Calculated properties

compound, symmetry, method, result
Ca2Cl2Te, P-3m1, LDA, cell volume (5 atoms) 129.2 Å³
AsB2N, Pmn2_1, PBEsol, volume of the conventional unit cell (Z = 2) 75.76 Å³
Lu3YO6 (lutetium yttrium oxide), P3m1, r2SCAN, unit-cell volume 128.9 Å³; number of atoms in the cell 10
diarsenic trioxide (As2O3), P-42_1c, r2SCAN, cell volume (Z = 4) 327.5 Å³; volume per atom 16.37 Å³
rock-salt barium monosulfide, Fm-3m, LDA, unit cell volume 249.2 Å³; number of atoms in the cell 8
CeMgF6, P42/m, r2SCAN, unit cell volume (Z = 2) 197.8 Å³; volume per atom 12.36 Å³
Ca-Ag compound Ca2Ag, I4/mcm, r2SCAN, unit cell volume 374.1 Å³; number of atoms in the cell 12
LiN3, R-3m, mBEEF, "volume of the unit cell (hexagonal axes, Z = 3) 132.7 Å³"